First-principles data

Calculations on Fe3CoSi4 (space group R3) with PET-OMat-S (machine-learned potential) yield a G_VRH of 127.2 GPa, a Young's modulus (Voigt–Reuss–Hill average) of 318.1 GPa, an elastic constant C11 of 385.7 GPa, an elastic constant C12 of 131.1 GPa, an elastic constant C13 of 117.1 GPa and an elastic constant C33 of 406.4 GPa.

With DFT-PBEsol, we obtain for Fr2RbK3H6 (space group Cm) a G_VRH of 9.10 GPa, a Young's modulus (Voigt–Reuss–Hill average) of 21.90 GPa, an ω_max(Γ) of the simulation cell of 745.8 cm^-1, a formation energy referenced to the P-3m1 phases of FrK2H3 and FrRb2H3 of 1.527 meV per atom, a Hill-averaged Poisson ratio of 0.203 and a longitudinal wave speed cL in a polycrystal of 2.644 km s⁻¹.

Calculations on SrPtZn (space group P4/nmm) with PET-MAD-S 1.6 (machine-learned potential) yield a G_VRH of 24.07 GPa, a Young's modulus (Voigt–Reuss–Hill average) of 63.14 GPa, an elastic constant C11 of 92.24 GPa, an elastic constant C12 of 29.88 GPa, an elastic constant C13 of 47.86 GPa and an elastic constant C33 of 68.13 GPa.

With PET-OMat-S (machine-learned potential), we obtain for Ni6AlAs (space group P4/mmm) a G_VRH of 86.18 GPa, a Young's modulus (Voigt–Reuss–Hill average) of 223.6 GPa, an elastic constant C11 of 268.4 GPa, an elastic constant C12 of 142.9 GPa, an elastic constant C13 of 141.3 GPa and an elastic constant C33 of 267.3 GPa.

Calculations on Ag8Si (space group I4/mmm) with GFN1-xTB (tight binding) yield a G_VRH of 19.17 GPa, a Young's modulus (Voigt–Reuss–Hill average) of 54.54 GPa, an elastic constant C11 of 146.9 GPa, an elastic constant C12 of 95.52 GPa, an elastic constant C13 of 109.0 GPa and an elastic constant C33 of 131.7 GPa.

With PET-MAD-S 1.6 (machine-learned potential), we obtain for Au3TaSe2Te2 (space group Cmm2) a G_VRH of 22.25 GPa, a Young's modulus (Voigt–Reuss–Hill average) of 57.11 GPa, a Hill-averaged Poisson ratio of 0.283, a longitudinal wave speed cL in a polycrystal of 2.931 km s⁻¹, a polycrystalline shear wave velocity of 1.612 km s⁻¹ and a ΘD (elastic) of 174.7 K.

With rVV10, we obtain for LiTiRhPb (space group F-43m) a G_VRH of 37.29 GPa, a Young's modulus (Voigt–Reuss–Hill average) of 100.6 GPa, an elastic constant C11 of 141.2 GPa, an elastic constant C12 of 95.51 GPa and an elastic constant C44 of 51.79 GPa.

Calculations on PbTi2SnO6 (space group Amm2) with N12 yield a G_VRH of 41.84 GPa, a Young's modulus (Voigt–Reuss–Hill average) of 104.7 GPa, a Hill-averaged Poisson ratio of 0.251, a longitudinal wave speed cL in a polycrystal of 4.425 km s⁻¹, a polycrystalline shear wave velocity of 2.551 km s⁻¹ and a ΘD (elastic) of 355.3 K.

With PET-OMAD-S (machine-learned potential), we obtain for BaPt2Zn2 (space group I4/mmm) a G_VRH of 28.46 GPa, a Young's modulus (Voigt–Reuss–Hill average) of 77.58 GPa, an elastic constant C11 of 133.9 GPa, an elastic constant C12 of 56.53 GPa, an elastic constant C13 of 86.11 GPa and an elastic constant C33 of 130.0 GPa.

Calculations on MgCdZn2 (space group I4/mmm) with PET-MAD-S 1.6 (machine-learned potential) yield a G_VRH of 13.71 GPa, a Young's modulus (Voigt–Reuss–Hill average) of 38.27 GPa, an elastic constant C11 of 95.91 GPa, an elastic constant C12 of 43.24 GPa, an elastic constant C13 of 52.87 GPa and an elastic constant C33 of 67.15 GPa.

Calculations on TlHgInBr3Cl3 (space group P1) with SevenNet-l3i5 (machine-learned potential) yield a G_VRH of 3.92 GPa, a Young's modulus (Voigt–Reuss–Hill average) of 10.31 GPa, an ω_max(Γ) of the simulation cell of 269.3 cm^-1, a formation energy referenced to the P312 phases of TlHgInCl6 and TlHgInBr6 of -8.610 meV per atom, a Hill-averaged Poisson ratio of 0.314 and a longitudinal wave speed cL in a polycrystal of 1.792 km s⁻¹.

Calculations on Hf2GaC (space group P63/mmc) with PET-OMAD-S (machine-learned potential) yield a G_VRH of 90.09 GPa, a Young's modulus (Voigt–Reuss–Hill average) of 220.3 GPa, an elastic constant C11 of 261.3 GPa, an elastic constant C12 of 74.81 GPa, an elastic constant C13 of 76.88 GPa and an elastic constant C33 of 216.1 GPa.

With PET-OMat-S (machine-learned potential), we obtain for NaInS2 (space group R3m) a G_VRH of 19.29 GPa, a Young's modulus (Voigt–Reuss–Hill average) of 50.77 GPa, an elastic constant C11 of 92.18 GPa, an elastic constant C12 of 36.42 GPa, an elastic constant C13 of 17.86 GPa and an elastic constant C33 of 88.00 GPa.

With PET-MAD-S 1.6+D3(BJ) (machine-learned potential), we obtain for In5N2P3 (space group R3m) a G_VRH of 36.25 GPa, a Young's modulus (Voigt–Reuss–Hill average) of 95.44 GPa, an elastic constant C11 of 140.7 GPa, an elastic constant C12 of 58.62 GPa, an elastic constant C13 of 53.20 GPa and an elastic constant C33 of 171.0 GPa.

Calculations on RuPd3Co2Si3 (space group Amm2) with PET-OMat-S (machine-learned potential) yield a G_VRH of 66.30 GPa, a Young's modulus (Voigt–Reuss–Hill average) of 178.2 GPa, a Hill-averaged Poisson ratio of 0.344, a longitudinal wave speed cL in a polycrystal of 5.663 km s⁻¹, a polycrystalline shear wave velocity of 2.762 km s⁻¹ and a ΘD (elastic) of 390.7 K.

Calculations on Pb2SnSSe2 (space group Imm2) with DFT-PBEsol yield a G_VRH of 29.67 GPa, a Young's modulus (Voigt–Reuss–Hill average) of 75.51 GPa, a Hill-averaged Poisson ratio of 0.273, a longitudinal wave speed cL in a polycrystal of 3.566 km s⁻¹, a polycrystalline shear wave velocity of 1.993 km s⁻¹ and a ΘD (elastic) of 220.7 K.

With PET-MAD-S 1.6+D3(BJ) (machine-learned potential), we obtain for AgYF4 (space group P4/mmm) a G_VRH of 38.53 GPa, a Young's modulus (Voigt–Reuss–Hill average) of 101.1 GPa, an elastic constant C11 of 167.2 GPa, an elastic constant C12 of 73.88 GPa, an elastic constant C13 of 51.96 GPa and an elastic constant C33 of 129.6 GPa.

With MACE-MPA-0 (machine-learned potential), we obtain for HfNb2TiO8 (space group P2/m) a G_VRH of 75.62 GPa, a Young's modulus (Voigt–Reuss–Hill average) of 201.7 GPa, a Hill-averaged Poisson ratio of 0.334, a longitudinal wave speed cL in a polycrystal of 6.998 km s⁻¹, a polycrystalline shear wave velocity of 3.495 km s⁻¹ and a ΘD (elastic) of 508.9 K.

Calculations on MoCoPd2 (space group P4/mmm) with EAM (force field) yield a G_VRH of 36.06 GPa, a Young's modulus (Voigt–Reuss–Hill average) of 101.0 GPa, an elastic constant C11 of 181.3 GPa, an elastic constant C12 of 171.4 GPa, an elastic constant C13 of 152.7 GPa and an elastic constant C33 of 210.8 GPa.

Calculations on SrCuSn (space group P63/mmc) with PET-OMAD-S (machine-learned potential) yield a G_VRH of 14.38 GPa, a Young's modulus (Voigt–Reuss–Hill average) of 38.72 GPa, an elastic constant C11 of 76.65 GPa, an elastic constant C12 of 60.55 GPa, an elastic constant C13 of 25.42 GPa and an elastic constant C33 of 42.22 GPa.

With SevenNet-0 (machine-learned potential), we obtain for TaAuPtPd (space group I-4m2) a G_VRH of 50.35 GPa, a Young's modulus (Voigt–Reuss–Hill average) of 141.2 GPa, an elastic constant C11 of 278.6 GPa, an elastic constant C12 of 231.9 GPa, an elastic constant C13 of 207.7 GPa and an elastic constant C33 of 317.9 GPa.

Calculations on SrOsO3 (space group C2/m) with MACE-MPA-0 (machine-learned potential) yield a G_VRH of 38.22 GPa, a Young's modulus (Voigt–Reuss–Hill average) of 99.19 GPa, a Hill-averaged Poisson ratio of 0.298, a longitudinal wave speed cL in a polycrystal of 4.402 km s⁻¹, a polycrystalline shear wave velocity of 2.362 km s⁻¹ and a ΘD (elastic) of 313.0 K.

Calculations on K2TaBr6 (space group Fm-3m) with MACE-MPA-0 (machine-learned potential) yield a G_VRH of 3.75 GPa, a Young's modulus (Voigt–Reuss–Hill average) of 9.92 GPa, an elastic constant C11 of 11.79 GPa, an elastic constant C12 of 8.19 GPa, an elastic constant C44 of 6.10 GPa and a Hill-averaged Poisson ratio of 0.324.

With PET-MAD-S 1.6 (machine-learned potential), we obtain for VMoN2 (space group Pnnm) a G_VRH of 193.8 GPa, a Young's modulus (Voigt–Reuss–Hill average) of 476.6 GPa, a Hill-averaged Poisson ratio of 0.230, a longitudinal wave speed cL in a polycrystal of 8.452 km s⁻¹, a polycrystalline shear wave velocity of 5.006 km s⁻¹ and a ΘD (elastic) of 782.5 K.

With DFT-PBEsol, we obtain for LuMoO4I (space group C2/m) a G_VRH of 22.50 GPa, a Young's modulus (Voigt–Reuss–Hill average) of 61.41 GPa, a Hill-averaged Poisson ratio of 0.365, a longitudinal wave speed cL in a polycrystal of 4.221 km s⁻¹ and a polycrystalline shear wave velocity of 1.949 km s⁻¹.

Calculations on La2AgZn3 (space group P-6m2) with PET-OMAD-S (machine-learned potential) (remark: doubtful: it relaxed to a cell whose proportions differ from the given one's by over 8%) yield a G_VRH of 23.35 GPa, a Young's modulus (Voigt–Reuss–Hill average) of 61.54 GPa, a Hill-averaged Poisson ratio of 0.318, a longitudinal wave speed cL in a polycrystal of 3.407 km s⁻¹, a polycrystalline shear wave velocity of 1.761 km s⁻¹ and a ΘD (elastic) of 211.5 K.

With MACE-MPA-0 (machine-learned potential), we obtain for Sn3Si5 (space group R3m) a G_VRH of 28.41 GPa, a Young's modulus (Voigt–Reuss–Hill average) of 75.39 GPa, an elastic constant C11 of 112.0 GPa, an elastic constant C12 of 53.89 GPa, an elastic constant C13 of 49.31 GPa and an elastic constant C33 of 124.8 GPa.

Calculations on Cd2Hg3STe4 (space group Cm) with Stillinger-Weber (force field) yield a G_VRH of 17.54 GPa, a Young's modulus (Voigt–Reuss–Hill average) of 46.75 GPa, a Hill-averaged Poisson ratio of 0.333, a longitudinal wave speed cL in a polycrystal of 3.129 km s⁻¹, a polycrystalline shear wave velocity of 1.566 km s⁻¹ and a ΘD (elastic) of 165.1 K.

Calculations on BaPtN (space group P42/mmc) with SevenNet-l3i5 (machine-learned potential) yield a G_VRH of 51.11 GPa, a Young's modulus (Voigt–Reuss–Hill average) of 128.9 GPa, an elastic constant C11 of 288.8 GPa, an elastic constant C12 of 25.36 GPa, an elastic constant C13 of 37.54 GPa and an elastic constant C33 of 106.4 GPa.

Calculations on Sr2BaCd3Pb2Te8 (space group C2/m) with SevenNet-l3i5 (machine-learned potential) yield a G_VRH of 10.98 GPa, a Young's modulus (Voigt–Reuss–Hill average) of 29.82 GPa, an ω_max(Γ) of the simulation cell of 119.6 cm^-1, a Hill-averaged Poisson ratio of 0.357, a longitudinal wave speed cL in a polycrystal of 2.816 km s⁻¹ and a polycrystalline shear wave velocity of 1.327 km s⁻¹.

With PET-MAD-S 1.6 (machine-learned potential), we obtain for La5SeP4 (space group R-3m) a G_VRH of 42.27 GPa, a Young's modulus (Voigt–Reuss–Hill average) of 105.1 GPa, an elastic constant C11 of 122.2 GPa, an elastic constant C12 of 34.11 GPa, an elastic constant C13 of 48.70 GPa and an elastic constant C33 of 106.5 GPa.

Calculations on KTaO3 (space group Cmmm) with SevenNet-0+D3(BJ) (machine-learned potential) yield a G_VRH of 62.22 GPa, a Young's modulus (Voigt–Reuss–Hill average) of 161.2 GPa, an energy relative to the Pm-3m phase of 31.60 meV per atom, a Hill-averaged Poisson ratio of 0.295, a longitudinal wave speed cL in a polycrystal of 5.709 km s⁻¹ and a polycrystalline shear wave velocity of 3.078 km s⁻¹. When KTaO3 (Pm-3m) is measured, the shear modulus is 124 GPa, the Young's modulus is 316 GPa and the Poisson's ratio is 0.27.